At the MS1 level, Ag2Mn2TiSe6 in #162 (remark: another spin order may be lower) shows a total magnetic moment of 8.00 μB/formula unit.